First-principles data

BaTiF6 (barium fluorotitanate) [R-3m, #166] by GGA-PBEsol → conventional cell volume (hexagonal axes, Z = 3) 337.7 Å³, volume per atom 14.07 Å³
Co2SiO4 (dicobalt silicate) [Pnma, #62] by PBE0 → volume of the unit cell (Z = 4) 295.7 Å³
Al2PtCo [Fm-3m, #225] by EAM (force field) → conventional cell volume (16 atoms) 219.5 Å³, volume per atom 13.72 Å³
Ni2IrLa2 [Immm, #71] by vdW-DF-C09 → cell volume (Z = 2) 188.5 Å³
Al8N4AsP3 [Cm] by OFR2 → unit-cell volume (Z = 2) 474.6 Å³
Cd6Mg2Se4TeS3 [Cm, #8] by MACE-MPA-0+D3(BJ) (machine-learned potential) → volume of the conventional unit cell 879.5 Å³, number of atoms in the cell 32
InRh2Y2 [P4/mbm, #127] by GGA-PBE → unit-cell volume 214.6 Å³, number of atoms in the cell 10
TaSiTe [P4/nmm] by rVV10 → volume of the unit cell (Z = 2) 130.1 Å³, volume per atom 21.68 Å³
La3Mg4Cd4 [R-3m] by r²SCAN → unit cell volume (hexagonal axes) 882.8 Å³, number of atoms in the cell 33
SnZrHfO6 [P21/c, #14] by r²SCAN+rVV10 → cell volume V (Z = 4) 419.0 Å³, volume per atom 11.64 Å³
ZnHgS2 [P3m1, #156] by GGA-PBEsol → conventional cell volume 88.80 Å³, number of formula units Z 1, volume per atom 22.20 Å³
SnMnKF7 [Cmcm, #63] by PBE+U → volume of the unit cell (40 atoms) 609.2 Å³
Sn2In2O5 [P21/c, #14] by r²SCAN+rVV10 → volume of the conventional unit cell (Z = 8) 1101 Å³
Zn2IrBr8 [C2/m] by r²SCAN+rVV10 → cell volume V (Z = 2) 581.2 Å³
VCu4O4 [Immm, #71] by HSE → volume of the unit cell (Z = 2) 214.6 Å³
MnAgF6 [P-1, #2] by r²SCAN → unit cell volume 101.3 Å³, number of formula units Z 1
RuCoAg2Al6 [P3m1] by HSE12 → volume of the conventional unit cell (10 atoms) 157.0 Å³, volume per atom 15.70 Å³
Ti2ZrCu3Na6O12 [C2/m, #12] by r²SCAN → unit-cell volume (Z = 2) 526.1 Å³, volume per atom 10.96 Å³
Ga2AlInO6 [Cm, #8] by GGA-PBEsol → cell volume V 214.7 Å³, number of formula units Z 2
Al2AsSb [C222, #21] by GGA-PBE → cell volume 643.5 Å³, number of atoms in the cell 24
BaCaSn2O6 [Fm-3m] by PET-OMat-S (machine-learned potential) → cell volume 563.8 Å³, number of atoms in the cell 40
Pd2La2GeAs [P-6m2, #187] by r²SCAN → cell volume V 137.0 Å³, number of atoms in the cell 6
Al3N2P [I-4m2, #119] by PET-MAD-S 1.6 (machine-learned potential) → cell volume V 158.5 Å³, number of atoms in the cell 12
BiZrLi [P4/nmm, #129] by GGA-PBEsol → cell volume V 141.1 Å³, number of formula units Z 2